{"formula": "CdIn2GeN4", "sg": "Pmn21", "xc": "r2SCAN+rVV10", "cell volume (Z = 2) [Å³]": 227.5}
{"formula": "CaCdTi4O8", "sg": "Amm2", "xc": "GFN1-xTB (tight binding)", "unit cell volume (Z = 2) [Å³]": 272.7, "volume per atom [Å³]": 9.739}